- sodium osmium chloride (NaOsCl₆) in R3̄: r2SCAN+rVV10 electron density of states mass 6.6 m_e, effective density of conduction states at 300 K 4.3e+20 per cm³, distance to the next conduction band of its spin 0.05 eV, hole mass 3.3 m_e, hole density of states mass 3.7 m_e, effective density of valence states at 300 K 1.8e+20 per cm³
- barium manganese thorium sulfide (Ba₃MnThS₆) in R3̄c: r2SCAN+rVV10 electron density of states mass 7.9 m_e, effective density of conduction states at 300 K 5.6e+20 per cm³, distance to the next conduction band of its spin 0.00 eV, hole mass 2.8 m_e, hole density of states mass 7.0 m_e, effective density of valence states at 300 K 4.6e+20 per cm³